DFT results

Compound & Symmetry & Theory & Result \\
\hline
V2CdO6 & C2/m & GGA-PBE & unit cell volume (Z = 2) 271.0 Å³; volume per atom 15.06 Å³ \\
Ga3Sr3Ge2SbO14 & P321 & SG4 & unit cell volume (Z = 1) 311.3 Å³ \\